DFT results

At the r2SCAN meta-GGA level, RbFeN2 [Fd-3m] shows a unit cell volume of 497.0 Å³ and a number of formula units Z of 8.